Calculated properties

Formula; Space group; System; Functional; Remark; Result
Ta2NiSi2; Immm; compare: mixture; RPBE; -; "V0 (RPBE) 14.45 A^3/atom; ΔEf (RPBE) -0.632 eV/atom"
BaAl2; Fd-3m; compare: elements; RPBE; -; "V0 (RPBE) 26.49 A^3/atom; ΔEf (RPBE) -0.187 eV/atom"
CaCu2S2; I41/amd; compare: structure; RPBE; -; "V0 (RPBE) 21.25 A^3/atom; ΔEf (RPBE) -0.876 eV/atom"
LaWO3N; Cc; compare: mixture; RPBE; -; "V0 (RPBE) 15.10 A^3/atom; ΔEf (RPBE) -2.180 eV/atom"
Rb2NiMnBr6; Fm-3m; compare: mixture; RPBE; -; "V0 (RPBE) 31.18 A^3/atom; ΔEf (RPBE) -1.025 eV/atom; maximum local magnetic moment (RPBE) 4.29 μB"
CsBaInTe3; Cmcm; compare: mixture; RPBE; -; "V0 (RPBE) 51.87 A^3/atom; ΔEf (RPBE) -1.107 eV/atom"
HfZrN2; R-3m; compare: structure; RPBE; -; "V0 (RPBE) 12.15 A^3/atom; ΔEf (RPBE) -1.516 eV/atom"
Ba2La3As4; R-3m; compare: mixture; RPBE; -; "V0 (RPBE) 37.61 A^3/atom; ΔEf (RPBE) -1.301 eV/atom"
Tl2PtI6; P4/mnc; compare: mixture; RPBE; -; "V0 (RPBE) 46.02 A^3/atom; ΔEf (RPBE) -0.394 eV/atom"
Fe2Sc3Al3O12; Ia-3d; compare: mixture; RPBE; -; "V0 (RPBE) 10.97 A^3/atom; ΔEf (RPBE) -2.498 eV/atom; maximum local magnetic moment (RPBE) 3.86 μB"
NdNiAs; P63/mmc; compare: mixture; RPBE; 4f levels left out; "V0 (RPBE) 20.35 A^3/atom; ΔEf (RPBE) -0.987 eV/atom"